First-principles data

Compound; Space group; Theory; Calculated energy gap of the non-polar reference [eV]
rhombohedral BiFe₂InO₆; R3, no. 146; r2SCAN+U; 2.00